Simulation summary

iridium dioxide (space group P4₂/mnm)
functional: DFT (r2SCAN)
linear thermal expansion coefficient α_a at room temperature: 4.0 ppm/K
coefficient of linear thermal expansion (CLTE) parallel to b at room temperature: 4.0 ppm/K
lattice thermal expansion coefficient (1/c)(dc/dT) at room temperature: 2.0 ppm/K
expt.: linear thermal expansion coefficient = 3.8 10⁻⁶/K (in the basal plane, 300 K), linear thermal expansion coefficient = 1.7 10⁻⁶/K (along c, 300 K)

orthorhombic chromium orthovanadate
functional: r2SCAN+U
linear thermal expansion coefficient α_a at room temperature: 3.1 ppm/K
coefficient of linear thermal expansion (CLTE) parallel to b at room temperature: 4.0 ppm/K
lattice thermal expansion coefficient (1/c)(dc/dT) at room temperature: 6.5 ppm/K

Zn3WN4 (space group Pmn21)
functional: DFT (r2SCAN)
linear thermal expansion coefficient α_a at room temperature: 5.8 ppm/K
coefficient of linear thermal expansion (CLTE) parallel to b at room temperature: 5.7 ppm/K
lattice thermal expansion coefficient (1/c)(dc/dT) at room temperature: 4.4 ppm/K

ZnAlON (space group Pmc21)
functional: DFT (r2SCAN)
linear thermal expansion coefficient α_a at room temperature: 3.3 ppm/K
coefficient of linear thermal expansion (CLTE) parallel to b at room temperature: 7.9 ppm/K
lattice thermal expansion coefficient (1/c)(dc/dT) at room temperature: 3.9 ppm/K